We ran DFT (r2SCAN) on Rb6CdF8 (Fm-3m, No. 225) and found that its computed direct band gap is 5.30 eV.